## Fe4Pt5 (I4/mmm)
DFT (r2SCAN) results
remark: the magnetic order is undecided
net magnetic moment: 14.96 μB per formula unit

## Ag2WO4 (Fmm2)
hybrid DFT (HSE06) results
net magnetic moment: 0.00 μB per formula unit

## Co₈Ru (I4/mmm)
DFT (PBEsol) results
remark: another spin order may be lower
net magnetic moment: 12.62 μB per formula unit

## MgOHBr (P6₃mc)
r²SCAN+rVV10 results
net magnetic moment: 0.00 μB per formula unit

## AuPt₂Fe (P4/mmm)
DFT (PBE) results
remark: not the ground state
net magnetic moment: 4.05 μB per formula unit

## Sr2HgNpO6 (C2/m)
DFT (r2SCAN) results
net magnetic moment: 0.00 μB per formula unit

## InRh₂Ru (Fm3̄m)
BLYP results
remark: another spin order may be lower
net magnetic moment: 2.87 μB per formula unit

## CaF2 (P42/mnm)
DFT (r2SCAN) results
net magnetic moment: 0.00 μB per formula unit